Calculated properties

ordered AlP0.75Sb0.25 (I-42m, no. 121) by N12 → volume of the unit cell (16 atoms) 346.0 Å³, volume per atom 21.63 Å³